When ordered Sn$_{0.25}$Ge$_{0.75}$ [P3m1] is calculated with PBE, the cell volume (4 atoms) is 107.5 Å³.
When CsLuCdTe3 [Cmcm] is calculated with r2SCAN+rVV10, the unit cell volume (24 atoms) is 870.7 Å³.